DFT results

crystal, symmetry, system, theory, theoretical band-gap energy [eV]
cubic Ba2AlTaO6 (barium aluminum tantalate), Fm-3m, at 10 GPa, GW (G0W0@PBEsol), 5.38